Formula & Space group & System & Functional & Remark & Highest zone-center phonon [cm-1] \\
\hline
Ta$_6$C$_5$ & C2/m & under biaxial strain of -2% in the (001) plane & DFT (r2SCAN) & without LO-TO splitting & 725 \\
Ca$_3$As$_2$P & P$\bar{6}$2m & -0.75% [0001] uniaxial strain & hybrid DFT (HSE06) & without LO-TO splitting & 413 \\
VMnAl$_2$ & F$\bar{4}$3m & -3% [110] uniaxial strain & hybrid DFT (HSE06) & without LO-TO splitting & 441 \\
La2CuNiSb2 & P-6m2 & - & PET-OMat-S (machine-learned potential) & without LO-TO splitting & 207 \\
SnSi$_2$Ge$_3$ & Cm & - & GFN1-xTB (tight binding) & without LO-TO splitting & 406 \\
Ti2GaAl3 & R-3m & - & hybrid DFT (HSE06) & without LO-TO splitting & 547 \\
In$_2$MoSbO$_8$ & Cmmm & - & r²SCAN+U & without LO-TO splitting & 785 \\
B19 MoPt & - & - & EAM (force field) & without LO-TO splitting & 175 \\
Sc$_3$PTe$_2$ & I4/mmm & at the lattice parameters of In$_3$PTe$_2$ & DFT (r2SCAN) & doubtful: it relaxed to a cell whose proportions differ from the given one's by over 8%; without LO-TO splitting & 409 \\
Rh$_5$Au & P4/mmm & at the lattice parameters of Pt$_5$Au & DFT (r2SCAN) & without LO-TO splitting & 195 \\
Ga$_5$PN$_3$Sb & R3m & - & DFT-PBEsol & without LO-TO splitting & 686 \\
BaAg$_2$SiTeSe$_3$ & Cm & - & r²SCAN+rVV10 & has imaginary modes; without LO-TO splitting & 415 \\